Simulation summary

crystal & symmetry & system & theory & result \\
\hline
Ni$_{1.167}$Zn$_{1.833}$V$_{2}$O$_{8}$ & Cmce & random solid solution & r2SCAN+U & mean sizes of spin moments in atomic spheres (Ni) 1.68 μB \\
Mo$_{0.75}$Zr$_{0.25}$Se$_{2}$ & R3m & random solid solution & r2SCAN+rVV10 & mean sizes of spin moments in atomic spheres (Mo) 0.13 μB \\